First-principles data

According to r2SCAN, orthorhombic cesium thallium strontium bromide (Cs₂TlSrBr₅) (Cmc2₁, no. 36) has a conventional cell volume of 1527 Å³, a number of formula units Z of 4 and a volume per atom of 42.42 Å³. At the PBEsol level, tetragonal Ca-Mn-Bi compound CaMnBi₂ (P4/nmm, no. 129) (remark: not the ground state) shows a conventional cell volume (8 atoms) of 206.5 Å³. At the r2SCAN level, tetragonal Sr-Ag compound SrAg₄ (I4/mmm, no. 139) shows a volume of the conventional unit cell of 232.2 Å³ and a number of atoms in the cell of 10. At the r²SCAN+U+rVV10 level, monoclinic Fe₂O(NO₃)₄ (C2, no. 5) shows a volume of the conventional unit cell of 453.0 Å³ and a number of formula units Z of 2. According to r2SCAN, PdGaSi (F-43m) has a unit cell volume (Z = 4) of 198.6 Å³. According to r2SCAN, tetragonal ordered Cd₀.₂₅Zn₀.₇₅Se (I4̄2m, no. 121) has a cell volume V (16 atoms) of 386.4 Å³. At the r2SCAN level, tetragonal francium zinc fluoride (Fr₂ZnF₅) (P4/mmm, no. 123) shows a volume of the unit cell (Z = 1) of 181.4 Å³. At the r²SCAN+rVV10 level, trigonal Co-Al-Sn compound Co₂AlSn₂ (P3̄m1, no. 164) shows a unit cell volume of 78.35 Å³, a number of formula units Z of 1 and a volume per atom of 15.67 Å³. According to PBEsol, NaLiTaNbO6 (R3) has a volume of the unit cell (hexagonal axes, 30 atoms) of 339.3 Å³ and a volume per atom of 11.31 Å³. At the HSE06 level, MgAlBO4 (Pnma) shows a volume of the conventional unit cell of 241.6 Å³, a number of atoms in the cell of 28 and a volume per atom of 8.630 Å³. According to r²SCAN+SOC, tetragonal La-In compound LaIn₃ (I4/mmm, no. 139) has a cell volume V of 221.9 Å³, a number of atoms in the cell of 8 and a volume per atom of 27.73 Å³. According to rVV10, rhombohedral GeTiO₃ (R3̄, no. 148) has a cell volume (hexagonal axes) of 424.6 Å³, a number of atoms in the cell of 30 and a volume per atom of 14.15 Å³.